Calculated properties

Compound & Space group & System & Method & Remark & Result \\
\hline
tetragonal Ag$_2$AlBSe$_4$ & I$\bar{4}$ & electron carriers & HSE06 + SOC & - & Seebeck coefficient at 300 K (doping 1e+18 per cm³) -262 μV/K; Seebeck coefficient at 300 K (doping 1e+19 per cm³) -99 μV/K; Seebeck coefficient at 300 K (doping 1e+20 per cm³) -26 μV/K \\
AgIn3P2Se2 & P-4m2 & holes & r2SCAN + SOC & The undoped crystal's own electrons and holes change the coefficient by 10 μV/K or more up to 10¹⁸ per cm³ at 600 K and up to 10¹⁹ at 900 K, and the second set's often at heavier doping and lower temperature too. Those values, of which some even have their sign reversed, hang on the gap, and on giving electrons and holes the same relaxation time. r2SCAN usually makes a gap too narrow. HSE06 gives these bands a gap of 0.92 eV & Seebeck coefficient at 300 K (doping 1e+18 per cm³) 545 μV/K; Seebeck coefficient at 300 K (doping 1e+19 per cm³) 352 μV/K; Seebeck coefficient at 300 K (doping 1e+20 per cm³) 183 μV/K; Seebeck coefficient at 300 K (doping 1e+21 per cm³) 77 μV/K \\
rhombohedral CaPdF$_6$ (calcium palladium fluoride) & R$\bar{3}$ & electron carriers & r2SCAN + SOC & The electrons are so heavy that they may hop rather than move in bands, which the calculation assumes & Seebeck coefficient at 300 K (doping 1e+18 per cm³) -816 μV/K; Seebeck coefficient at 300 K (doping 1e+19 per cm³) -618 μV/K; Seebeck coefficient at 300 K (doping 1e+20 per cm³) -420 μV/K; Seebeck coefficient at 300 K (doping 1e+21 per cm³) -226 μV/K \\
Ca2GeSiN4 & I-4 & holes & HSE06 + SOC & - & Seebeck coefficient at 300 K (doping 1e+18 per cm³) 657 μV/K; Seebeck coefficient at 300 K (doping 1e+19 per cm³) 461 μV/K; Seebeck coefficient at 300 K (doping 1e+20 per cm³) 277 μV/K; Seebeck coefficient at 300 K (doping 1e+21 per cm³) 142 μV/K \\
orthorhombic CdP$_2$ & - & electron carriers & r2SCAN + SOC & - & Seebeck coefficient at 300 K (doping 1e+18 per cm³) -535 μV/K; Seebeck coefficient at 300 K (doping 1e+19 per cm³) -339 μV/K; Seebeck coefficient at 300 K (doping 1e+20 per cm³) -161 μV/K; Seebeck coefficient at 300 K (doping 1e+21 per cm³) -45 μV/K \\
Sr2ZnGe2O7 & P-421m & holes & r2SCAN + SOC & The holes are so heavy that they may hop rather than move in bands, which the calculation assumes & Seebeck coefficient at 300 K (doping 1e+18 per cm³) 750 μV/K; Seebeck coefficient at 300 K (doping 1e+19 per cm³) 552 μV/K; Seebeck coefficient at 300 K (doping 1e+20 per cm³) 355 μV/K; Seebeck coefficient at 300 K (doping 1e+21 per cm³) 172 μV/K \\
UB2O6 & C2/c & holes & HSE06 + SOC & - & Seebeck coefficient at 300 K (doping 1e+18 per cm³) 687 μV/K; Seebeck coefficient at 300 K (doping 1e+19 per cm³) 489 μV/K; Seebeck coefficient at 300 K (doping 1e+20 per cm³) 294 μV/K; Seebeck coefficient at 300 K (doping 1e+21 per cm³) 120 μV/K \\
monoclinic ZrSi$_2$O$_6$ & C2/c & p-type transport & r2SCAN + SOC & - & Seebeck coefficient at 300 K (doping 1e+18 per cm³) 727 μV/K; Seebeck coefficient at 300 K (doping 1e+19 per cm³) 529 μV/K; Seebeck coefficient at 300 K (doping 1e+20 per cm³) 332 μV/K; Seebeck coefficient at 300 K (doping 1e+21 per cm³) 149 μV/K \\
β-Zr$_2$N$_2$S & - & p-type transport & HSE06 + SOC & - & Seebeck coefficient at 300 K (doping 1e+18 per cm³) 394 μV/K; Seebeck coefficient at 300 K (doping 1e+19 per cm³) 204 μV/K; Seebeck coefficient at 300 K (doping 1e+20 per cm³) 64 μV/K \\
monoclinic Bi$_4$Ti$_3$O$_{12}$ (bismuth titanium oxide) & Pc & p-type transport & HSE06 + SOC & - & Seebeck coefficient at 300 K (doping 1e+18 per cm³) 697 μV/K; Seebeck coefficient at 300 K (doping 1e+19 per cm³) 499 μV/K; Seebeck coefficient at 300 K (doping 1e+20 per cm³) 301 μV/K; Seebeck coefficient at 300 K (doping 1e+21 per cm³) 114 μV/K \\
cubic UO$_3$ (uranium oxide) & Pm$\bar{3}$m & p-type transport & HSE06 + SOC & - & Seebeck coefficient at 300 K (doping 1e+18 per cm³) 512 μV/K; Seebeck coefficient at 300 K (doping 1e+19 per cm³) 316 μV/K; Seebeck coefficient at 300 K (doping 1e+20 per cm³) 138 μV/K; Seebeck coefficient at 300 K (doping 1e+21 per cm³) 36 μV/K \\
G-La$_2$Si$_2$O$_7$ & P2$_1$/c & electron carriers & r2SCAN + SOC & The electrons are so heavy that they may hop rather than move in bands, which the calculation assumes & Seebeck coefficient at 300 K (doping 1e+18 per cm³) -756 μV/K; Seebeck coefficient at 300 K (doping 1e+19 per cm³) -558 μV/K; Seebeck coefficient at 300 K (doping 1e+20 per cm³) -360 μV/K; Seebeck coefficient at 300 K (doping 1e+21 per cm³) -164 μV/K \\
monoclinic ZrMoO$_5$ (zirconium molybdenum oxide) & C2/c & p-type transport & r2SCAN + SOC & - & Seebeck coefficient at 300 K (doping 1e+18 per cm³) 690 μV/K; Seebeck coefficient at 300 K (doping 1e+19 per cm³) 492 μV/K; Seebeck coefficient at 300 K (doping 1e+20 per cm³) 293 μV/K; Seebeck coefficient at 300 K (doping 1e+21 per cm³) 84 μV/K \\
monoclinic Zn$_4$V$_2$O$_9$ (zinc vanadium oxide) & P2$_1$ & p-type transport & r2SCAN + SOC & - & Seebeck coefficient at 300 K (doping 1e+18 per cm³) 684 μV/K; Seebeck coefficient at 300 K (doping 1e+19 per cm³) 486 μV/K; Seebeck coefficient at 300 K (doping 1e+20 per cm³) 288 μV/K; Seebeck coefficient at 300 K (doping 1e+21 per cm³) 101 μV/K \\
triclinic Rb$_2$Mg(H$_2$P$_2$O$_7$)$_2$·2H$_2$O & P$\bar{1}$ & p-type transport & HSE06 + SOC & The holes are so heavy that they may hop rather than move in bands, which the calculation assumes & Seebeck coefficient at 300 K (doping 1e+18 per cm³) 784 μV/K; Seebeck coefficient at 300 K (doping 1e+19 per cm³) 585 μV/K; Seebeck coefficient at 300 K (doping 1e+20 per cm³) 387 μV/K; Seebeck coefficient at 300 K (doping 1e+21 per cm³) 186 μV/K \\
Sr2CuGaO3S & P4/nmm & electrons & HSE06 + SOC & - & Seebeck coefficient at 300 K (doping 1e+18 per cm³) -346 μV/K; Seebeck coefficient at 300 K (doping 1e+19 per cm³) -163 μV/K; Seebeck coefficient at 300 K (doping 1e+20 per cm³) -45 μV/K \\
melilite-type Ba$_2$MgGe$_2$O$_7$ & - & p-type transport & HSE06 + SOC & The holes are so heavy that they may hop rather than move in bands, which the calculation assumes & Seebeck coefficient at 300 K (doping 1e+18 per cm³) 790 μV/K; Seebeck coefficient at 300 K (doping 1e+19 per cm³) 591 μV/K; Seebeck coefficient at 300 K (doping 1e+20 per cm³) 393 μV/K; Seebeck coefficient at 300 K (doping 1e+21 per cm³) 193 μV/K \\
orthorhombic SiSe2 & Ibam & electrons & r2SCAN + SOC & - & Seebeck coefficient at 300 K (doping 1e+18 per cm³) -456 μV/K; Seebeck coefficient at 300 K (doping 1e+19 per cm³) -262 μV/K; Seebeck coefficient at 300 K (doping 1e+20 per cm³) -98 μV/K; Seebeck coefficient at 300 K (doping 1e+21 per cm³) -28 μV/K \\
triclinic TaSbF$_{10}$ & P$\bar{1}$ & electron carriers & r2SCAN + SOC & - & Seebeck coefficient at 300 K (doping 1e+18 per cm³) -535 μV/K; Seebeck coefficient at 300 K (doping 1e+19 per cm³) -338 μV/K; Seebeck coefficient at 300 K (doping 1e+20 per cm³) -156 μV/K; Seebeck coefficient at 300 K (doping 1e+21 per cm³) -31 μV/K \\
rhombohedral PbSb$_2$Te$_4$ & R$\bar{3}$m & p-type transport & r2SCAN + SOC & The undoped crystal's own electrons and holes change the coefficient by 10 μV/K or more up to 10¹⁸ per cm³ at 300 K, up to 10¹⁹ at 600 K and up to 10²⁰ at 900 K, and the second set's often at heavier doping and lower temperature too. Those values hang on the gap, and on giving electrons and holes the same relaxation time. r2SCAN usually makes a gap too narrow. HSE06 gives these bands a gap of 0.12 eV & Seebeck coefficient at 300 K (doping 1e+18 per cm³) 149 μV/K; Seebeck coefficient at 300 K (doping 1e+19 per cm³) 166 μV/K; Seebeck coefficient at 300 K (doping 1e+20 per cm³) 113 μV/K; Seebeck coefficient at 300 K (doping 1e+21 per cm³) 32 μV/K \\
orthorhombic SrTi$_2$O$_5$ (strontium titanium oxide) & Cmcm & p-type transport & r2SCAN + SOC & - & Seebeck coefficient at 300 K (doping 1e+18 per cm³) 635 μV/K; Seebeck coefficient at 300 K (doping 1e+19 per cm³) 437 μV/K; Seebeck coefficient at 300 K (doping 1e+20 per cm³) 240 μV/K; Seebeck coefficient at 300 K (doping 1e+21 per cm³) 63 μV/K \\
trigonal CuScS$_2$ (copper scandium sulfide) & P3m1 & p-type transport & HSE06 + SOC & - & Seebeck coefficient at 300 K (doping 1e+18 per cm³) 586 μV/K; Seebeck coefficient at 300 K (doping 1e+19 per cm³) 389 μV/K; Seebeck coefficient at 300 K (doping 1e+20 per cm³) 199 μV/K; Seebeck coefficient at 300 K (doping 1e+21 per cm³) 54 μV/K \\
orthorhombic Au$_2$O(SeO$_3$)$_2$ & Pba2 & electron carriers & r2SCAN + SOC & - & Seebeck coefficient at 300 K (doping 1e+18 per cm³) -513 μV/K; Seebeck coefficient at 300 K (doping 1e+19 per cm³) -317 μV/K; Seebeck coefficient at 300 K (doping 1e+20 per cm³) -141 μV/K; Seebeck coefficient at 300 K (doping 1e+21 per cm³) -44 μV/K \\
tetragonal MgTiNi$_2$Sb$_2$ (magnesium titanium nickel antimonide) & I$\bar{4}$2d & p-type transport & HSE06 + SOC & - & Seebeck coefficient at 300 K (doping 1e+18 per cm³) 439 μV/K; Seebeck coefficient at 300 K (doping 1e+19 per cm³) 251 μV/K; Seebeck coefficient at 300 K (doping 1e+20 per cm³) 117 μV/K; Seebeck coefficient at 300 K (doping 1e+21 per cm³) 55 μV/K \\